{"formula": "Ni₂SnTe₂", "sg": "P6₃/mmc, no. 194", "xc": "r2SCAN+rVV10", "elastic stiffness C11 [GPa]": 135, "elastic stiffness C12 [GPa]": 72.1, "elastic stiffness C13 [GPa]": 31.7, "elastic stiffness C33 [GPa]": 56.0, "elastic stiffness C44 [GPa]": 22.0}
{"formula": "GeSb₂Te₄ (GST-124)", "sg": "Pbam, no. 55", "xc": "r2SCAN+rVV10", "elastic stiffness C11 [GPa]": 32.4, "elastic stiffness C12 [GPa]": 9.6, "elastic stiffness C13 [GPa]": 14.1, "elastic stiffness C22 [GPa]": 27.0, "elastic stiffness C23 [GPa]": 11.4, "elastic stiffness C33 [GPa]": 62.3}